Computed values

[r2SCAN+U shifted to the HSE06 gap] monoclinic Co2P5O16 (space group P2/c, monoclinic): theoretical offset of the absorption onset above the band gap = 0.12 eV, photon energy at which the direct absorption coefficient reaches 10 μm⁻¹ = 1.44 eV, photovoltaic efficiency limit of a 0.5 μm film from direct optical transitions = 29.3 %
[r2SCAN+rVV10 shifted to the HSE06 gap] orthorhombic InGa4Te7 (space group Pmn2_1, orthorhombic): theoretical offset of the absorption onset above the band gap = 0.12 eV, photon energy at which the direct absorption coefficient reaches 10 μm⁻¹ = 0.69 eV, direct absorption coefficient at 589 nm = 10 per μm, photovoltaic efficiency limit of a 0.5 μm film from direct optical transitions = 10.9 %
[r2SCAN+rVV10 shifted to the HSE06 gap] PdSnS4 (space group P2/m): theoretical offset of the absorption onset above the band gap = 0.57 eV, photon energy at which the direct absorption coefficient reaches 10 μm⁻¹ = 1.71 eV, direct absorption coefficient at 589 nm = 30 per μm, photovoltaic efficiency limit of a 0.5 μm film from direct optical transitions = 16.3 %
[r2SCAN+rVV10 shifted to the HSE06 gap] monoclinic NaTl2In3Cl6 (space group C2/m, monoclinic): theoretical offset of the absorption onset above the band gap = 0.27 eV, photon energy at which the direct absorption coefficient reaches 10 μm⁻¹ = 2.81 eV, direct absorption coefficient at 589 nm = 0.00 per μm, photovoltaic efficiency limit of a 0.5 μm film from direct optical transitions = 13.5 %
[r2SCAN shifted to the HSE06 gap] Ag3PS3 (space group C2/c): theoretical offset of the absorption onset above the band gap = 0.37 eV, photon energy at which the direct absorption coefficient reaches 10 μm⁻¹ = 3.11 eV, direct absorption coefficient at 589 nm = 0.00 per μm, photovoltaic efficiency limit of a 0.5 μm film from direct optical transitions = 6.5 %
[r2SCAN shifted to the HSE06 gap] orthorhombic Sr7SiN6 (space group Pbcn, orthorhombic): theoretical offset of the absorption onset above the band gap = 0.31 eV, photon energy at which the direct absorption coefficient reaches 10 μm⁻¹ = 3.11 eV, direct absorption coefficient at 589 nm = 0.00 per μm, photovoltaic efficiency limit of a 0.5 μm film from direct optical transitions = 11.9 %
[r2SCAN shifted to the HSE06 gap] monoclinic Cs3LiIrO4 (space group C2/c, monoclinic): theoretical offset of the absorption onset above the band gap = 0.05 eV, photon energy at which the direct absorption coefficient reaches 10 μm⁻¹ = 3.00 eV, direct absorption coefficient at 589 nm = 0.00 per μm, photovoltaic efficiency limit of a 0.5 μm film from direct optical transitions = 5.1 %
[r2SCAN shifted to the HSE06 gap] tetragonal BaCuSeF (space group P4/nmm, tetragonal): theoretical offset of the absorption onset above the band gap = 0.28 eV, photon energy at which the direct absorption coefficient reaches 10 μm⁻¹ = 3.37 eV, direct absorption coefficient at 589 nm = 0.00 per μm, photovoltaic efficiency limit of a 0.5 μm film from direct optical transitions = 7.0 %
[r2SCAN shifted to the HSE06 gap] Ag2HgO4 (space group I41/a): theoretical offset of the absorption onset above the band gap = 0.00 eV, photon energy at which the direct absorption coefficient reaches 10 μm⁻¹ = 2.67 eV, direct absorption coefficient at 589 nm = 7.7 per μm, photovoltaic efficiency limit of a 0.5 μm film from direct optical transitions = 24.9 %
[r2SCAN+U shifted to the HSE06 gap] monoclinic TlSr3NiO6 (space group C2/c, monoclinic): theoretical offset of the absorption onset above the band gap = 0.20 eV, photon energy at which the direct absorption coefficient reaches 10 μm⁻¹ = 3.36 eV, direct absorption coefficient at 589 nm = 0.00 per μm, photovoltaic efficiency limit of a 0.5 μm film from direct optical transitions = 8.8 %
[r2SCAN+rVV10 shifted to the HSE06 gap] BiPaTe4 (space group P2/m): theoretical offset of the absorption onset above the band gap = 0.23 eV, photon energy at which the direct absorption coefficient reaches 10 μm⁻¹ = 1.83 eV, direct absorption coefficient at 589 nm = 27 per μm, photovoltaic efficiency limit of a 0.5 μm film from direct optical transitions = 25.0 %
[r2SCAN+U shifted to the HSE06 gap] CuMg2Co3O8 (space group R3m): theoretical offset of the absorption onset above the band gap = 0.25 eV, photon energy at which the direct absorption coefficient reaches 10 μm⁻¹ = 1.38 eV, direct absorption coefficient at 589 nm = 40 per μm, photovoltaic efficiency limit of a 0.5 μm film from direct optical transitions = 25.9 %
[r2SCAN+rVV10 shifted to the HSE06 gap] tetragonal Rb2PoI6 (space group I4/m, tetragonal): theoretical offset of the absorption onset above the band gap = 0.18 eV, photon energy at which the direct absorption coefficient reaches 10 μm⁻¹ = 2.79 eV, direct absorption coefficient at 589 nm = 0.00 per μm, photovoltaic efficiency limit of a 0.5 μm film from direct optical transitions = 9.4 %
[r2SCAN+rVV10 shifted to the HSE06 gap] monoclinic K3AcU2Te6 (space group C2/m, monoclinic): theoretical offset of the absorption onset above the band gap = 0.35 eV, photon energy at which the direct absorption coefficient reaches 10 μm⁻¹ = 1.67 eV, direct absorption coefficient at 589 nm = 4.0 per μm, photovoltaic efficiency limit of a 0.5 μm film from direct optical transitions = 20.3 %